FrNiGaF6 [Imma, no. 74] by r2SCAN+U => electric field gradient (EFG) Vzz at francium nuclei 2.27 ×10²¹ V/m², francium electric field gradient (EFG) asymmetry parameter 0.12, electric field gradient (EFG) Vzz at nickel nuclei -3.91 ×10²¹ V/m², nickel electric field gradient (EFG) asymmetry parameter 0.04, modulus of the nickel nuclear quadrupole coupling e²Qq/h 15.3 MHz, highest NQR transition frequency for Ni 7.66 MHz
Pd2AgBi [P4/mmm, no. 123] by r2SCAN => electric field gradient (EFG) Vzz at bismuth nuclei -2.05 ×10²¹ V/m², bismuth electric field gradient (EFG) asymmetry parameter 0.00, modulus of the bismuth nuclear quadrupole coupling e²Qq/h 21.0 MHz, highest NQR transition frequency for Bi 3.49 MHz